Computed values

| Compound | Space group | Case | Theory | Remark | Result |
|---|---|---|---|---|---|
| ZnSnP14 | Pnma | interstitial hydrogen atom, in the growth limit that most favours this defect | r2SCAN with HSE06 band edges | - | formation energy for E_F in the middle of the band gap 1.17 eV |
| SrWON2 | P1 | oxygen vacancy, site 1a: 0.49 0.0 0.04 | DD-RSH-CAM | further charges may be stable | charge-state transition level (0/2+) referenced to the VBM 1.24 eV; charge-state transition level (0/2+) under the CBM 0.28 eV |
| Cu2InAlTe4 | I-4 | - | r2SCAN+rVV10 | - | maximum phonon wavenumber 315 cm⁻¹; frequency of the uppermost LO branch as q → 0 313 cm⁻¹; average phonon frequency ⟨ω⟩ 139 cm⁻¹; first-moment Debye temperature 266 K; width of the widest forbidden frequency range between phonon bands 102 cm⁻¹; zero-point vibrational energy 25.8 meV atom⁻¹ |
| silver(II) sulfate | I-4 | - | HSE06 hybrid DFT | - | magnitude of the largest Ag magnetic moment within atomic spheres 0.54 Bohr magnetons |
| Mg2In5Bi5 | C2/m | - | r2SCAN+rVV10 | - | CIE L* 87; a* (CIELAB colour) 0.00; CIE 1976 b* coordinate 0.00; C*_ab 1 |
| Cu2ZnSiTe3S | Cm | valence-band holes | HSE06 + SOC | - | (PF/τ)_max (300 K) 13 ×10¹⁰ W/(m K² s); (PF/τ)_max (600 K) 37 ×10¹⁰ W/(m K² s); (PF/τ)_max (900 K) 60 ×10¹⁰ W/(m K² s) |
| Ba2Cr2Ti4O13 | C2/m | - | r2SCAN+U | - | enthalpy of formation -3.15 eV per atom |
| Li4Cu6Mg2As4S13 | I-42m | substitutional nickel impurity at the copper site | the study of a defect (r2SCAN, along one configuration coordinate) | - | room-temperature spectral width of the acceptor emission 0.34 eV; Huang–Rhys parameter S of the defect center 17.6 |
| barium vanadium sulfide | Cc | - | r2SCAN meta-GGA | - | electron band mass 3.40 mₑ |
| beta-Ga2O3 | C2/m | S on O's site next to Zn on Ga's site | HSE06 hybrid DFT | S_O–Zn_Ga(+5) can rearrange into a lower defect; S_O–Zn_Ga(+5) has rearranged away from the named sites; S_O–Zn_Ga(+5) may not be converged; the host may rearrange around S_O–Zn_Ga(+5) | net spin magnetic moment m_s at defect charge +5 0 Bohr magnetons |
| amorphous As15S85 | - | - | r2SCAN+rVV10 | a learned potential made the glass; this method failed its lab check; its conductivities tend to be low | κ at 300 K in the Allen-Feldman model 0.151 W m⁻¹ K⁻¹; thermal diffusivity (300 K) 0.112 mm²/s |
| BaLa2SnO6 | R-3 | - | HSE06 hybrid DFT | - | computed band gap 5.11 eV |
| CoCuSn2 | P-3m1 | - | DFT (PBEsol) | - | Debye temperature derived from elastic moduli 302.5 K |
| K2TaF6 | P42/mnm | - | r2SCAN meta-GGA | - | conduction-band density-of-states effective mass 16 mₑ; N_c at 300 K 1.6e+21 per cm³; energy difference from the first conduction band to the next with the same spin 0.00 eV; energy separation to the opposite-spin conduction band minimum 0.47 eV; hole DOS effective mass 20 mₑ; effective density of states in the valence band at 300 K 2.3e+21 per cm³ |
| Cs3LaI6 | P42/m | - | r2SCAN+rVV10 | - | enthalpy of formation -1.81 eV per atom |
| Sr3Mg7Pt4 | C2/m | - | r2SCAN meta-GGA | - | nearest-neighbour bond length d(Mg–Pt) 2.67 Å; nearest-neighbour bond length d(Sr–Pt) 3.15 Å |
| Ag2V2O7 | C2/m | - | r2SCAN meta-GGA | - | volume 14.7 Å3/atom |
| FeNi3Rh | Cmcm | - | r2SCAN meta-GGA | - | net magnetic moment μ 1.22 μB per atom |
| TmFe6Sn6 | P6/mmm | - | r2SCAN meta-GGA | 4f moments left out | maximum local moment m_max 2.71 Bohr magnetons; μ_0M_s 0.00 T; abs(P(E_F)) 0.00 %; energetic preference for ferromagnetism over the lowest-lying alternative ordering -8 meV per magnetic atom |
| LiN3 | C2/m | (31-1) surface, ending in N over LiN, from the bulk band edges | r2SCAN meta-GGA | - | surface electron affinity 1.97 eV |
| Ba2Ni2Ag | Immm | - | r2SCAN meta-GGA | - | average atomic basin volume of barium from Bader analysis 27.5 Å^3; average atomic basin volume of nickel from Bader analysis 21.7 Å^3; average atomic basin volume of silver from Bader analysis 25.7 Å^3 |
| Te57As25Se18 glass | - | - | r2SCAN+rVV10 | a learned potential made the glass; this method failed its lab check; its conductivities tend to be low | κ at 300 K in the Allen-Feldman model 0.131 W m⁻¹ K⁻¹; thermal diffusivity (300 K) 0.108 mm²/s |
| TaW4Si9P | I4mm | - | r2SCAN meta-GGA | - | enthalpy of formation -0.33 eV per atom |
| NiVP2 | P63/mmc | - | HSE06 hybrid DFT | - | computed band gap 0.00 eV |